DFT results

| Crystal | Symmetry | Theory | Result |
|---|---|---|---|
| CsRbPdCl4 | Pmmm, #47 | r²SCAN+rVV10 | conduction-band density-of-states effective mass 2.5 m_0; conduction-band effective DOS at room temperature 9.7e+19 per cm³; gap to the next-higher conduction band 3.63 eV; effective mass (holes) 9.7 m_0; density of states effective mass of holes 10 m_0; effective valence band density of states (300 K) 8e+20 per cm³ |
| BaSrS2 | R-3m | r²SCAN+rVV10 | conduction-band density-of-states effective mass 1.1 m_0; conduction-band effective DOS at room temperature 2.7e+19 per cm³; gap to the next-higher conduction band 2.88 eV; effective mass (holes) 0.96 m_0; density of states effective mass of holes 1.7 m_0; effective valence band density of states (300 K) 5.7e+19 per cm³ |
| CaTiF5 | C2/c, #15 | r²SCAN+U | conduction-band density-of-states effective mass 7.2 m_0; conduction-band effective DOS at room temperature 4.8e+20 per cm³; energy separation to the next conduction band of the same spin 0.18 eV; opposite-spin CB edge relative to the overall CB minimum 0.67 eV; effective mass (holes) 21 m_0; density of states effective mass of holes 16 m_0 |
| LiPb2YTe4 | P2/m, #10 | r²SCAN+rVV10 | conduction-band density-of-states effective mass 1.4 m_0; conduction-band effective DOS at room temperature 4e+19 per cm³; gap to the next-higher conduction band 0.53 eV; effective mass (holes) 0.26 m_0; density of states effective mass of holes 0.24 m_0; effective valence band density of states (300 K) 2.9e+18 per cm³ |
| NaLi2US4 | I-4m2, #119 | DFT-r2SCAN | conduction-band density-of-states effective mass 13 m_0; conduction-band effective DOS at room temperature 1.2e+21 per cm³; energy separation to the next conduction band of the same spin 0.00 eV; density of states effective mass of holes 33 m_0; effective valence band density of states (300 K) 4.7e+21 per cm³; valence-band separation Ev1 − Ev2 within the VBM spin channel 0.15 eV |
| Tl2PdI2Cl2 | Pmm2, #25 | r²SCAN+rVV10 | conduction-band density-of-states effective mass 0.92 m_0; conduction-band effective DOS at room temperature 2.2e+19 per cm³; gap to the next-higher conduction band 2.75 eV; effective mass (holes) 0.66 m_0; density of states effective mass of holes 0.60 m_0; effective valence band density of states (300 K) 1.2e+19 per cm³ |
| K2MgBe2Se4 | C2/m, #12 | DFT-r2SCAN | conduction-band density-of-states effective mass 0.83 m_0; conduction-band effective DOS at room temperature 1.9e+19 per cm³; gap to the next-higher conduction band 0.12 eV; effective mass (holes) 0.84 m_0; density of states effective mass of holes 2.5 m_0; effective valence band density of states (300 K) 1e+20 per cm³ |
| CaSi(PO4)2 | P-3, #147 | DFT-r2SCAN | conduction-band density-of-states effective mass 0.51 m_0; conduction-band effective DOS at room temperature 9.1e+18 per cm³; gap to the next-higher conduction band 0.49 eV; effective mass (holes) 2.8 m_0; density of states effective mass of holes 6.3 m_0; effective valence band density of states (300 K) 3.9e+20 per cm³ |
| C14H8N4S2 | P21/c, #14 | r²SCAN+rVV10 | conduction-band density-of-states effective mass 3.2 m_0; conduction-band effective DOS at room temperature 1.4e+20 per cm³; gap to the next-higher conduction band 0.00 eV; effective mass (holes) 2.0 m_0; density of states effective mass of holes 4.6 m_0; effective valence band density of states (300 K) 2.5e+20 per cm³ |
| Ho5V2O12 | P-1, #2 | r²SCAN+U | conduction-band density-of-states effective mass 25 m_0; conduction-band effective DOS at room temperature 3.2e+21 per cm³; energy separation to the next conduction band of the same spin 0.30 eV; effective mass (holes) 8.8 m_0; density of states effective mass of holes 11 m_0; effective valence band density of states (300 K) 9.7e+20 per cm³ |
| RbKIn2Cl4 | P2/m, #10 | r²SCAN+rVV10 | conduction-band density-of-states effective mass 0.50 m_0; conduction-band effective DOS at room temperature 8.9e+18 per cm³; gap to the next-higher conduction band 0.46 eV; effective mass (holes) 4.7 m_0; density of states effective mass of holes 4.7 m_0; effective valence band density of states (300 K) 2.6e+20 per cm³ |
| C22H40N6NiO2 | P-1 | r²SCAN+rVV10 | conduction-band density-of-states effective mass 13 m_0; conduction-band effective DOS at room temperature 1.2e+21 per cm³; energy separation to the next conduction band of the same spin 0.23 eV; opposite-spin CB edge relative to the overall CB minimum 0.52 eV; density of states effective mass of holes 11 m_0; effective valence band density of states (300 K) 8.8e+20 per cm³ |